(001)-oriented Rh2CuBi6 surface (Cm), sites: 1 | RPA, on RPBE's structures | O adsorption energy (RPA): 1.25 eV | RPA adsorption energy of OH: 0.50 eV | RPA adsorption energy of O relative to that of OH: 0.75 eV